{"formula": "Ti2MnRu", "sg": "Fm-3m", "xc": "DFT-r2SCAN", "Re(ε) at 633 nm": 6.5, "imaginary dielectric function ε_2(633 nm)": 22}
{"formula": "Zn3Al", "sg": "R-3m", "case": "ε_biax = -3% in the (0001) plane", "xc": "PET-OMat-S (machine-learned potential)", "lowest zone-centre optic mode frequency (negative when imaginary) [1/cm]": 86.71}
{"formula": "MoTa", "sg": "P4/nmm", "xc": "DFT-r2SCAN", "ħω_p (intraband, unscreened) [eV]": 6.69, "unscreened plasma energy (minimum over polarisation directions) [eV]": 5.43, "lowest bulk plasmon energy [eV]": 14.77, "solar energy absorption of an opaque layer [%]": 36, "visible light transmission (VLT) through a 10 nm film [%]": 17, "hyperbolic bandwidth [eV]": 0.00}
{"formula": "InLaBa3Se6", "sg": "R-3c", "case": "temp. 600 K", "xc": "r²SCAN+rVV10", "lattice thermal conductivity κ_L in the a direction [W/mK]": 0.64, "b-axis lattice thermal conductivity [W/mK]": 0.64, "phonon thermal conductivity parallel to c [W/mK]": 0.94}
{"formula": "Al9Mn2Ba", "sg": "P6/mmm", "xc": "DFT-r2SCAN", "net magnetic moment μ [μ_B/atom]": 0.32}
{"formula": "Ni5RuPt6", "sg": "Immm", "xc": "DFT-r2SCAN", "electric field gradient V_zz at Ru [×10²¹ V/m²]": -0.53, "size of the Ru NMR quadrupolar coupling C_Q [MHz]": 5.91, "highest zero-field quadrupole resonance frequency of the Ru nuclei [MHz]": 1.77}
{"formula": "RuCs4O4", "sg": "C2/m", "case": "temp. 300 K", "xc": "r²SCAN+rVV10", "intragranular κ_lat along the a axis (grain size 100 nm) [W/mK]": 0.65, "κ_L ∥ b (within one 100 nm grain) [W/mK]": 0.95, "κ_L ∥ c (within one 100 nm grain) [W/mK]": 0.73}
{"formula": "(1 0 0) NaRbO surface", "sg": "P4/nmm", "case": "terminated by half a layer of NaRbO, with NaRbO beneath, from the bulk band edges", "xc": "DFT-r2SCAN", "E_vac − E_CBM [eV]": -0.60}